Simulation summary

Q: What does r²SCAN+rVV10 give for Ce1 Cl5 Li1 in C2/c?
A: The E_CB2 − E_CB1 is 0.00 eV, the effective mass (holes) is 7.2 mₑ, the hole DOS mass mdh is 13 mₑ, the valence band effective density of states Nv at 300 K is 1.2e+21 cm^-3 and the valence-band separation Ev1 − Ev2 is 0.00 eV.